First-principles data

rev-vdW-DF2 predicts that MgTe [F-43m] has a relative energy E$_{rel}$ (reference: P$\bar{3}$m1 structure) of -63.32 meV atom⁻¹.